Simulation summary

| Compound | Space group | System | Functional | Remark | Result | experiment |
|---|---|---|---|---|---|---|
| orthorhombic Y3NbO7 | Cmcm | (001)-plane biaxial strain: +2.4% | DFT-r2SCAN | - | calculated band gap 3.36 eV | - |
| tetragonal UCuPN | P4/nmm | - | DFT-r2SCAN | - | DOS at EF with SOC 0.37 per eV per atom | - |
| wurtzite AlP | P63mc | - | G0W0 with the Wannier-Mott model (from r²SCAN) | with the binding by the Wannier-Mott model | lowest G₀W₀-BSE excitation energy at Q = 0 3.54 eV | - |
| BaPdO3 | C2/m | - | DFT-r2SCAN | - | electron DOS mass mde 4.9 m₀; effective density of states in the conduction band at 300 K 2.8e+20 cm^-3; energy distance from the lowest conduction band to the next 0.09 eV; hole eff. mass 3.3 m₀; DOS effective mass m*_DOS (holes) 7.9 m₀; hole effective density of states (Nv) at 300 K 5.6e+20 cm^-3 | - |
| orthorhombic LaCoGa | Pnma | - | DFT-r2SCAN | - | ρ 7.38 g/cc; energy relative to competing phases 89 meV atom⁻¹; energy of cohesion 4.20 eV per atom; electronic density of states at the Fermi level N(EF) 0.59 per eV per atom | - |
| monoclinic In2GaF5 | C2/c | F vacancy, Wyckoff position 8f (0.06, 0.31, 0.16) | r²SCAN+rVV10 with HSE06 band edges | - | (+1/−1) level relative to the valence band maximum 1.84 eV; (+1/−1) level's depth below the conduction band minimum 1.07 eV | - |
| Rb3SnBr7 | Cm | 119Sn Mössbauer spectrum | r²SCAN+rVV10 | - | Sn Mössbauer shift δ (w.r.t. CaSnO3 or SnO2) 1.08 mm/s; quadrupolar splitting for Sn -0.42 mm/s; EFG tensor eigenvalue Vzz for Sn 5.02 ×10²¹ V/m²; η of the EFG at Sn 0.00 | - |
| LaCo2Al10 | Cmcm | - | DFT-r2SCAN | - | N_5d(EF) of La in states/(eV·La atom) 0.58; N_4f(EF) of La in states/(eV·La atom) 0.11; N_3d(EF) of Co in states/(eV·Co atom) 0.56; N_3p(EF) of Al in states/(eV·Al atom) 0.16 | - |
| orthorhombic Sr2NiPt2 | Immm | - | DFT-r2SCAN | - | elastic constant C11 158 GPa; elastic constant C12 74.0 GPa; elastic constant C13 39.3 GPa; elastic constant C22 157 GPa; elastic constant C23 43.5 GPa; elastic constant C33 125 GPa | - |
| orthorhombic Ca2SnP | Cmcm | - | r²SCAN+rVV10 | - | shear elastic modulus 21.1 GPa; E 53.9 GPa; Poisson ratio (ν) 0.28; ρ 3.40 g/cc; bulk modulus B 39.5 GPa; universal anisotropy index A^U 0.53 | - |
| triclinic LiReO4 | P-1 | - | DFT-r2SCAN | - | ρ 4.95 g/cc; energy relative to competing phases -154 meV atom⁻¹; energy of cohesion 5.41 eV per atom | density 4.81 g/cm³ |
| MgCo6Ge6 | P6/mmm | - | DFT-r2SCAN | - | average Bader charge of Mg 1.66 e; average Bader charge of Co -0.19 e; average Bader charge of Ge -0.09 e | - |